tetragonal La2CoNi3P4 (P-4m2, No. 115) / r2SCAN + spin-orbit coupling / spin magnetization: 0.12 T